Calculated properties

formula  space group  functional  result
hexagonal copper(II) selenide  -  optB86b-vdW  unit cell volume 241.6 Å³; number of formula units Z 6; volume per atom 20.13 Å³
Al2AgB6  P6/mmm, #191  DFT-PBEsol  unit cell volume (9 atoms) 81.75 Å³